First-principles data

crystal & space group & functional & theoretical SOC-corrected band gap [eV] & decomposition energy (negative if stable) [meV/atom] \\
\hline
orthorhombic KMg$_2$BiTe & No. 62 & HSE06+D3 & 1.23 & 29 \\